Calculated properties

Holes in Ca2O8Sn3 in No. 12 was studied in r2SCAN + SOC (remark: The holes are so heavy that they may hop rather than move in bands, which the calculation assumes), where its peak thermoelectric power factor per relaxation time at 300 K equals 15 ×10¹⁰ W/(m K² s), its peak thermoelectric power factor per relaxation time at 600 K equals 21 ×10¹⁰ W/(m K² s) and its peak thermoelectric power factor per relaxation time at 900 K equals 23 ×10¹⁰ W/(m K² s). Within HSE06, CaFe7MnO24Sr7 in No. 160 is found to have a calculated band gap in one spin channel of 1.75 eV. Within r2SCAN, rutile TaO2 in P42/mnm (remark: metallic, and in good metals electrons carry most of the heat) is found to have a Pugh's ductility index (B/G) of 2.40, a v_l of 6.51 km s⁻¹, a transverse speed of sound of 3.37 km s⁻¹, an average speed of sound of 3.77 km s⁻¹, a Debye temperature T_D of 495 K and a minimal lattice thermal conductivity (k_min) of 1.4 W/mK. Within r2SCAN+U, Li2MnWO6 in R3 is found to have a formation enthalpy of -2.2 eV per atom.